Calculated properties

r2SCAN+rVV10 gives CsNdS$_2$ (P6$_3$/mmc) a highest principal lattice thermal conductivity (LTC) at 300 K from an r2SCAN phonon BTE calculation of 4.05 W/m-K.

r²SCAN predicts that AlBBe (F$\bar{4}$3m) (temperature: 300, grain: 1) (remark: without scattering by electrons) has a highest principal lattice thermal conductivity (LTC) at 300 K from an r2SCAN phonon BTE calculation of 29.23 W/m-K, an isotopically pure average lattice thermal conductivity at 300 K (r2SCAN, BTE) of 29.68 W/m-K, an a-axis lattice thermal conductivity at 300 K (r2SCAN, phonon BTE) of 29.23 W/m-K, a lattice thermal cond. κ$_{latt}$ ∥ b (T = 300 K, r2SCAN, Boltzmann eq.) of 29.23 W/m-K and a lattice thermal conductivity along [001] at 300 K obtained by solving the BTE with r2SCAN force constants of 29.23 W/m-K.

r²SCAN gives HgMn$_2$S$_3$ (P3m1) (temperature: 300) (remark: without scattering by spins) a highest principal lattice thermal conductivity (LTC) at 300 K from an r2SCAN phonon BTE calculation of 2.39 W/m-K, an isotopically pure average lattice thermal conductivity at 300 K (r2SCAN, BTE) of 1.72 W/m-K, an a-axis lattice thermal conductivity at 300 K (r2SCAN, phonon BTE) of 2.39 W/m-K, a lattice thermal cond. κ$_{latt}$ ∥ b (T = 300 K, r2SCAN, Boltzmann eq.) of 2.39 W/m-K and a lattice thermal conductivity along [001] at 300 K obtained by solving the BTE with r2SCAN force constants of 0.37 W/m-K.

r2SCAN+rVV10 predicts that BaPb$_3$Te$_4$ (R$\bar{3}$m) (temperature: 300) has a highest principal lattice thermal conductivity (LTC) at 300 K from an r2SCAN phonon BTE calculation of 0.85 W/m-K, an isotopically pure average lattice thermal conductivity at 300 K (r2SCAN, BTE) of 0.84 W/m-K, a four-phonon scattering rate of heat-carrying phonons normalized to their total rate at 300 K (Boltzmann equation, r2SCAN functional) of 15.2 %, a Λ$_{50}$ at 300 K (phonon BTE, r2SCAN) of 9.0 nm, an a-axis lattice thermal conductivity at 300 K (r2SCAN, phonon BTE) of 0.85 W/m-K and a lattice thermal cond. κ$_{latt}$ ∥ b (T = 300 K, r2SCAN, Boltzmann eq.) of 0.85 W/m-K.

r2SCAN+rVV10 predicts that As$_2$Be$_3$SiTe$_2$ (Pmma) has a highest principal lattice thermal conductivity (LTC) at 300 K from an r2SCAN phonon BTE calculation of 70.27 W/m-K.

r²SCAN predicts that lead aluminate (Ama2) has a highest principal lattice thermal conductivity (LTC) at 300 K from an r2SCAN phonon BTE calculation of 2.75 W/m-K.

r²SCAN predicts that CMnPaSb (P4/nmm) (temperature: 300) (remark: without scattering by spins) has a highest principal lattice thermal conductivity (LTC) at 300 K from an r2SCAN phonon BTE calculation of 10.06 W/m-K, an isotopically pure average lattice thermal conductivity at 300 K (r2SCAN, BTE) of 7.45 W/m-K, an a-axis lattice thermal conductivity at 300 K (r2SCAN, phonon BTE) of 10.06 W/m-K, a lattice thermal cond. κ$_{latt}$ ∥ b (T = 300 K, r2SCAN, Boltzmann eq.) of 10.06 W/m-K and a lattice thermal conductivity along [001] at 300 K obtained by solving the BTE with r2SCAN force constants of 2.08 W/m-K.

r²SCAN gives ordered Ga$_{0.5}$Al$_{0.5}$P (P$\bar{4}$m2) (temperature: 300, grain: 20) a highest principal lattice thermal conductivity (LTC) at 300 K from an r2SCAN phonon BTE calculation of 57.13 W/m-K, an isotopically pure average lattice thermal conductivity at 300 K (r2SCAN, BTE) of 53.77 W/m-K, a four-phonon scattering rate of heat-carrying phonons normalized to their total rate at 300 K (Boltzmann equation, r2SCAN functional) of 5.9 %, a Λ$_{50}$ at 300 K (phonon BTE, r2SCAN) of 305.2 nm, an a-axis lattice thermal conductivity at 300 K (r2SCAN, phonon BTE) of 57.13 W/m-K and a lattice thermal cond. κ$_{latt}$ ∥ b (T = 300 K, r2SCAN, Boltzmann eq.) of 57.13 W/m-K.